crystal	symmetry	functional	remark	result
Zr2Nb2CoIrSi4	No. 21	r2SCAN	another spin order may be lower	total spin moment 2.54 μB/formula unit
CaLa3Ni	No. 12	r2SCAN	-	total spin moment per formula unit 0.16 μB